DFT results

Compound	Symmetry	Functional	Remark	Result
h-yttrium manganite	P6_3cm	r2SCAN	-	magnetic moment 1.33 μB per formula unit
MnFeCo3Ni2Pd	P-1	HSE06	another spin order may be lower	total magnetic moment 14.99 μB per formula unit
V5Zr5Si6	Amm2	r2SCAN	-	magnetic moment 1.27 μB per formula unit
tapiolite iron(II) tantalate	-	r2SCAN	-	net magnetic moment 0.00 μB/formula unit
L12 Cu3Fe	-	LDA	not the ground state	magnetic moment per formula unit 2.51 μB
spinel cobalt rhodite	-	r2SCAN	-	net magnetisation 0.00 μB per formula unit
FeMnNi2O6	R3	r2SCAN+U	-	magnetic moment 7.0 μB per formula unit
HfCrCN	R3m	PBE	another spin order may be lower	total magnetic moment 2.44 μB/formula unit
ScWC2	P63/mmc	r2SCAN	-	net moment per formula unit 0.00 μB
Al4Mg19Ba6	F-43m	r2SCAN	the magnetic order is undecided	net magnetisation 0.85 μB per formula unit
VTi2NbS8	P2/m	r2SCAN	another spin order may be lower	magnetic moment 1.8 μB/formula unit
AgRuS2O8	C2/m	r2SCAN	-	net magnetisation 0.00 μB per formula unit
Al2Ta3C	P4_132	PBEsol	-	total spin moment 0.00 μB per formula unit
Mn3MoB4	Pmm2	r2SCAN	-	total spin moment 6.95 μB per formula unit
MgSrBaTeO6	F-43m	r2SCAN	-	magnetic moment per formula unit 0.00 μB
Sn3NiSr	I4mm	r2SCAN	-	magnetic moment 0.00 μB per formula unit
SnCoAg2S4	I-4	mBEEF	-	net magnetic moment 0.00 μB/formula unit
Os3W2Hf2	I4/mmm	r2SCAN	-	magnetic moment 0.00 μB/formula unit
ReCaF6	R-3	PBEsol	other calculations of this phase find no net moment	net magnetic moment 3.00 μB/formula unit
GdBaCl5	C2/c	r2SCAN	the magnetic order is undecided	total magnetic moment 7.0 μB/formula unit
GdIr3Pt2	P6/mmm	r2SCAN	another spin order may be lower	magnetic moment 6.88 μB per formula unit
VMg2O4	I4_1/amd	r2SCAN	the magnetic order is undecided	net magnetic moment 1.00 μB/formula unit
La2FeAlO6	I4/m	PBEsol	not the ground state; doubtful: two programs disagree under PBEsol	magnetic moment per formula unit 5.0 μB
Y2CaTe4	R-3m	PBE	-	net magnetic moment 0.00 μB per formula unit